Computed values

LiFe(SeO3)2 (space group I-42d); r2SCAN+U; mean Bader charge (Li) 0.91 e; mean Bader charge (Fe) 1.99 e; mean Bader charge (Se) 2.09 e; mean Bader charge (O) -1.18 e
CrAl2 (space group Pnma); r²SCAN; mean Bader charge (Cr) -0.15 e; mean Bader charge (Al) 0.08 e
Rb4Mg2PbSn intermetallic (space group No. 38); r²SCAN; mean Bader charge (Rb) 0.69 e; mean Bader charge (Mg) 1.01 e; mean Bader charge (Pb) -2.36 e; mean Bader charge (Sn) -2.44 e
francium sodium vanadium fluoride (Fr2NaVF6) (space group No. 12); r2SCAN+U; mean Bader charge (Fr) 0.94 e; mean Bader charge (Na) 0.91 e; mean Bader charge (V) 2.10 e; mean Bader charge (F) -0.81 e
Rb4HBr2Cl (space group P2/m); r2SCAN+rVV10; mean Bader charge (Rb) 0.83 e; mean Bader charge (H) -0.79 e; mean Bader charge (Br) -0.83 e; mean Bader charge (Cl) -0.85 e
Ti3FePd12 intermetallic (space group No. 123); r²SCAN; mean Bader charge (Ti) 1.59 e; mean Bader charge (Fe) 0.83 e; mean Bader charge (Pd) -0.47 e
CsK2Au3As2 (space group R-3m); r2SCAN+rVV10; mean Bader charge (Cs) 0.74 e; mean Bader charge (K) 0.79 e; mean Bader charge (Au) -0.39 e; mean Bader charge (As) -0.57 e
silver manganese fluoride (AgMnF6) (space group No. 2); r2SCAN+U; mean Bader charge (Ag) 1.37 e; mean Bader charge (Mn) 2.27 e; mean Bader charge (F) -0.61 e